1. AlMg4 (space group Immm, No. 71): BEEF-vdW conventional cell volume (Z = 2) 214.2 Å³